At the r2SCAN+rVV10 level, ReC$_2$O$_2$I$_2$ (R$\bar{3}$) shows a net moment of 0.00 μB/atom.
At the r2SCAN+U level, CsNiAsO$_4$ (R$\bar{3}$) shows a net moment of 0.00 μB/atom.
At the DFT-r2SCAN level, Ti$_3$B$_4$C (P6$_3$/mmc) shows a net moment of 0.00 μB/atom.
At the DFT-PBEsol level, MnNi$_5$Ga$_4$ (P4/mmm) (P = 10 GPa) shows a net moment of 0.40 μB/atom.
At the DFT-r2SCAN level, ZrCoRuAl (F$\bar{4}$3m) shows a net moment of 0.00 μB/atom.
At the r2SCAN+rVV10 level, ZnInAlS$_4$ (R3m) shows a net moment of 0.00 μB/atom.
According to DFT-r2SCAN, Mg$_2$CrTi$_3$S$_8$ (R$\bar{3}$m) has a net moment of 0.43 μB/atom.
According to HSE12, MnGe$_3$Te$_4$ (R$\bar{3}$m) has a net moment of 0.62 μB/atom.
At the DFT-r2SCAN level, Zr$_3$NbBe$_2$B$_6$ (P6/mmm) shows a net moment of 0.00 μB/atom.
At the DFT-r2SCAN level, MnFe$_2$PdNi$_2$ (P4mm) shows a net moment of 1.94 μB/atom.
According to DFT-r2SCAN, Zr2Ge3 (Pmmn) has a net moment of 0.00 μB/atom.
According to DFT-r2SCAN, La$_2$CdRhO$_6$ (P2$_1$/c) has a net moment of 0.10 μB/atom.
At the DFT-r2SCAN level, FeCoGa (P3m1) (on the lattice of FeCoAl) shows a net moment of 1.11 μB/atom.
According to DFT-r2SCAN, Li3Co5Pt8 (P4/mmm) has a net moment of 0.81 μB/atom.
According to DFT-r2SCAN, V$_{12}$CoGe$_3$ (Pmmm) has a net moment of 0.00 μB/atom.
At the rev-vdW-DF2 level, gadolinium orthoferrite (GdFeO3) (Pnma, orthorhombic) (remark: in its own antiferromagnetic order) shows a net moment of 0.00 μB/atom. Experimentally, it has a saturation moment per atom of 0.0098 μB (orthoferrite, in a saturating field, weak ferromagnetic moment of canted antiferromagnet).
At the DFT-r2SCAN level, Y6Fe2Sb (Immm) shows a net moment of 0.20 μB/atom.
According to SCAN+rVV10, Mn$_2$AgAl$_3$ (P4/mmm) (-1.5% [001] uniaxial strain) has a net moment of 0.82 μB/atom.
According to DFT-r2SCAN, Li$_3$ScNi$_2$ (P$\bar{1}$) has a net moment of 0.00 μB/atom.
At the DFT-r2SCAN level, NH$_4$CuCl$_3$ (P$\bar{4}$m2) shows a net moment of 0.00 μB/atom.
According to DFT-r2SCAN, NdSe2 (P21/c) (remark: 4f moments left out) has a net moment of 0.00 μB/atom.
According to DFT-r2SCAN, HoCd$_4$ (Imma) (remark: 4f moments left out) has a net moment of 0.00 μB/atom.
At the DFT-r2SCAN level, Lu2FeAl4Ge2 (I4/mmm) shows a net moment of 0.00 μB/atom.
According to DFT-r2SCAN, Ti$_4$MoN$_4$ (I4/m) has a net moment of 0.00 μB/atom.
At the r2SCAN+rVV10 level, CaCuSeF (P4/nmm) shows a net moment of 0.00 μB/atom.
At the r2SCAN+rVV10 level, InSi$_2$Sb (P3) shows a net moment of 0.00 μB/atom.
According to r2SCAN+rVV10, FrYCuS$_3$ (Cmcm) has a net moment of 0.00 μB/atom.
According to DFT-r2SCAN, MgCo$_3$In$_2$ (P4/mmm) has a net moment of 0.00 μB/atom.
According to DFT-r2SCAN, Cs2GeI2Cl4 (I4/mmm) has a net moment of 0.00 μB/atom.
At the HSE06+D3 level, Ag$_2$CdSiTe$_4$ (I$\bar{4}$) shows a net moment of 0.00 μB/atom.
According to r2SCANh, SrGa2O3S (P-31c) has a net moment of 0.00 μB/atom.
According to DFT-PBEsol, Ce$_2$PdIn$_8$ (P4/mmm) (+1.5% [100] uniaxial strain) has a net moment of 0.11 μB/atom.